Simulation summary

[r²SCAN+rVV10] C10H12INO6S [P1]: C 2p orbital occupancy per atom = 2.8, occupied C 2p band center relative to the valence band maximum = -4.34 eV, H 1s orbital occupancy per atom = 0.7, occupied H 1s band center relative to the valence band maximum = -4.89 eV, O 2p orbital occupancy per atom = 4.7, occupied O 2p band center relative to the valence band maximum = -2.73 eV
[HSE12s] Ni2ZrSi2 [I4/mmm], Co at the Ni position, site fraction 1/10: average DOS within approximately ±0.4 eV of the Fermi level = 0.243 states/eV per atom, spin polarization near EF = -12.62 %, net spin magnetisation per cell = 6.647 Bohr magnetons, largest local magnetic moment (spin contribution) = 1.748 Bohr magnetons
[r2SCAN] AlIn2Ca4 [R-3m]: DOS at the Fermi level = 0.35 per eV per atom
[r2SCAN] ReZr7Hf8O32 [P1] (remark: the magnetic order is undecided): magnetic moment per atom = 0.06 Bohr magnetons per atom
[HSE06] MgSi0.375Ge0.625N2 [Pna21], random alloy: theoretical energy gap including spin-orbit interaction = 4.75 eV, theoretical Eg (direct) = 4.76 eV, theoretical band gap bowing parameter = 0.33 eV
[r2SCAN] AuRuTa2 [Pmma]: mean atomic volume = 16.6 Å3/atom
[r2SCAN] AuIr2Ti3 [P4/mmm] (remark: metallic, and in good metals electrons carry most of the heat): Pugh's ratio B/G = 2.50, P-wave velocity VP = 4.85 km/s, transverse sound velocity = 2.48 km/s, mean sound velocity vm = 2.77 km/s, Debye characteristic temperature = 330 K, κ_min = 0.87 W m-1 K-1
[r2SCAN] AlIn3Sb3As [Cm]: effective mass of electrons = 0.03 m_e
[r²SCAN+U and HSE06] Na2Co(SeO4)2·2H2O [P-1]: highest polar LO phonon frequency = 3471 cm^-1
[r²SCAN+rVV10] Y3SiTe2 [C2/c]: electric field gradient Vzz at Si = -0.76 ×10²¹ V/m², quadrupole asymmetry parameter for silicon = 0.15
[r²SCAN+rVV10] tetragonal Pd4Se(100)/rhombohedral RbLuSe2(10-14) interface (remark: this method failed a lab check: work of separation): work of separation W_sep = 1.38 J m-2
[r2SCAN] IrxTi1−xO2 (x = 0.5) [P42/mnm], disordered solid solution: theoretical density = 7.96 g/cm^3